We ran GGA-PBEsol on Mo5RhPt2 (P3m1) and found that its cell volume is 120.6 Å³, its number of formula units Z is 1 and its volume per atom is 15.08 Å³.

When Ta3WN4 (Imm2) is calculated with r2SCAN meta-GGA, the volume of the unit cell (16 atoms) is 170.6 Å³.

When strontium tungsten oxide (SrWO4) (I41/amd) is calculated with MACE-MPA-0 (machine-learned potential), the unit-cell volume (Z = 4) is 426.0 Å³ and the volume per atom is 17.75 Å³.

When Ti2NCl2 (P-3m1) is calculated with rev-vdW-DF2, the unit cell volume (Z = 1) is 75.70 Å³.

When Zr3SnSi4S2O14 (Pm) is calculated with MACE-MPA-0 (machine-learned potential), the volume of the conventional unit cell (Z = 1) is 310.4 Å³ and the volume per atom is 12.93 Å³.

We ran r2SCAN+D4 on tetragonal LaBiOS2 and found that its unit-cell volume (10 atoms) is 228.0 Å³ and its volume per atom is 22.80 Å³.

When Bi2Mg4O9 (P-3c1) is calculated with HSE06 hybrid DFT, the volume of the unit cell is 342.3 Å³ and the number of atoms in the cell is 30.

We ran r2SCAN+rVV10 on Pb2SF2 (I4/mmm) and found that its volume of the unit cell (Z = 2) is 192.9 Å³.